{"formula": "BaIr₂Sb₂", "sg": "I4/mmm", "xc": "PET-OMat-S (machine-learned potential)", "G_Hill [GPa]": 22.52, "Young's modulus E in the Hill approximation [GPa]": 59.91, "single-crystal elastic constant C11 [GPa]": 113.9, "single-crystal elastic constant C12 [GPa]": 65.04, "single-crystal elastic constant C13 [GPa]": 51.62, "single-crystal elastic constant C33 [GPa]": 49.66}
{"formula": "PrCr₂B₆", "sg": "Immm", "xc": "r2SCAN", "resistivity × MFP, worst axis [×10⁻¹⁶ Ω m²]": 25.9}
{"formula": "SrMgZnSb₂", "sg": "P3m1", "xc": "Meep, on r²SCAN with the gap of HSE06", "365 nm extinction ratio as a wire-grid polarizer [dB]": 55.8, "wire-grid transmission for the passed polarisation at 365 nm [%]": 57}
{"formula": "RbErO₂", "sg": "R3̄m", "case": "holes in the valence band", "xc": "r²SCAN + spin-orbit coupling", "max. power factor/τ (T = 300 K) [×10¹⁰ W/(m K² s)]": 34, "max. power factor/τ (T = 600 K) [×10¹⁰ W/(m K² s)]": 53, "max. power factor/τ (T = 900 K) [×10¹⁰ W/(m K² s)]": 60}